Crystal  Space group  Case  Method  Remark  κ$_{lat}$,b(300 K) from r²SCAN+U BTE calculations with the mass of one atomic species changed [W/m-K]  c-axis lattice thermal conductivity at 300 K from the Boltzmann transport equation in r2SCAN+U with the atomic mass of one element modified [W/m-K]
KNiAsO$_4$  R-3, no. 148  temperature: 300, mass of: K, mass: 137.3  Boltzmann equation in r2SCAN+U, with K's mass set to 137.3  without scattering by spins  3.22  2.18